Calculated properties

r2SCAN run on monoclinic HfO2 (P21/c), In on Hf's site next to Sr on Hf's site (remark: the host may rearrange around In_Hf–Sr_Hf(0)) finished: metastable (0/+1) charge transition level above the VBM = -0.66 eV